Simulation summary

formula	symmetry	method	remark	result
Mo6 Nb3 W1	P2₁/m, no. 11	PBEsol	-	volume of the unit cell (Z = 2) 318.7 Å³
PbF₂ (lead fluoride)	P4₁2₁2, no. 92	SevenNet-0 (machine-learned potential)	doubtful: it relaxed to a cell whose proportions differ from the given one's by over 8%	cell volume (Z = 4) 244.5 Å³; volume per atom 20.38 Å³